Simulation summary

Formula	Space group	Functional	Volume of the unit cell (6 atoms) [Å³]
Pm2Ag	P4/mmm	r²SCAN	172.1